crystal & symmetry & system & method & remark & result & lab value \\
\hline
Ta$_4$CuGe & I422 & - & PBEsol with spin–orbit coupling & - & superconducting gap parameter Δ 0.037 meV; London penetration length 68 nm; coherence length 1500 nm; renormalized Sommerfeld coefficient γ$_0$(1 + λ$_{ep}$) 11 mJ/(K² mol of formula units); spin-summed density of states at the Fermi energy 0.56 per eV per atom; plasma energy ħω_p 3.4 eV & - \\
Cd$_5$TeS$_4$ & I$\bar{4}$m2 & $\mathrm{Li_{Cd}}$, site 4e at 0 0 0.41 & HSE06 & - & (−/0) CTL above the VBM 0.09 eV; (−/0) CTL below the CBM 1.29 eV & - \\
NbPd$_{14}$Ag & P4/mmm & - & r²SCAN & - & minimum Nb–Pd interatomic distance 2.72 angstrom; Pd–Pd nearest-neighbor distance 2.75 angstrom; minimum Pd–Ag interatomic distance 2.77 angstrom & - \\
ZrPtNiZn & I-4m2 & - & optB88-vdW & doubtful: it includes the strain energy of another functional's geometry & heat of formation -0.65 eV per atom & - \\
PbSe2 & Pa-3 & interstitial H, in the growth that favours it most & r2SCAN+rVV10 with HSE06 band edges & - & ΔH$_f$ (E$_F$ = E$_{VBM}$ + E$_g$/2) 0.19 eV & - \\
LiBiOSe & P4/nmm & - & MACE-MPA-0+D3(BJ) (machine-learned potential) & - & lowest optical-branch frequency at the BZ center (negative for an imaginary mode) 49.99 cm-1 & - \\
cubic strontium nickelate & - & - & HSE06 & - & calculated bandgap energy 0.00 eV & - \\
POBr$_3$ (phosphoryl tribromide) & Pnma & - & HSE06+D3 & - & heat of formation -0.82 eV per atom & formation enthalpy = -458.6 kJ/mol (298.15 K) \\
K$_2$MgSiSe$_4$ & C2 & - & HSEsol & - & heat of formation -1.15 eV per atom & - \\
Ca$_2$BiPdO$_6$ & P2$_1$/c & - & r²SCAN & - & Bi 6s orbital occupancy per atom 1.2; mean energy of the filled bismuth 6s states measured from the Fermi level -9.65 eV; Bi 6p orbital occupancy per atom 1.2; mean energy of the filled bismuth 6p states measured from the Fermi level -5.39 eV; Pd 4d orbital occupancy per atom 8.0; mean energy of the filled palladium 4d states measured from the Fermi level -4.03 eV & - \\
SiO$_2$ (silicon(IV) oxide) & C222$_1$ & +4.5% uniaxial strain along [001] & r2SCAN+D3(BJ) & doubtful: the cell's symmetry or starting geometry may have kept it from a lower structure & strain-induced change in total energy 6.369 meV/atom; σ$_{uniaxial}$ (tensile > 0) 0.681 GPa & - \\
ScHf$_4$Rh$_5$(110) surface & P4/mmm & 6.9 Å film & r²SCAN & - & average nearest-neighbor distance ⟨d$_{NN}$⟩ 2.714 angstrom; slab thickness between the outermost nuclei 4.725 angstrom; minimum distance between any two atoms 2.604 angstrom & - \\
Cs$_5$CdNi$_4$F$_{15}$ & P6$_3$/mmc & - & r2SCAN+U & - & heat of formation -2.65 eV per atom & - \\
Mg$_2$TeO$_5$ & Cmcm & - & PBEsol & - & bulk elastic modulus 124 GPa & - \\
La6AuAl2 & P-62m & - & r²SCAN & - & total spin magnetic moment with spin-orbit coupling 0.42 μB per formula unit & - \\
MgMnSc2O6 & R-3 & - & r2SCAN+U & - & mean atoms-in-molecules (AIM) charge on Mg 1.76 e; mean atoms-in-molecules (AIM) charge on Mn 2.03 e; mean atoms-in-molecules (AIM) charge on Sc 2.09 e; mean atoms-in-molecules (AIM) charge on O -1.33 e & - \\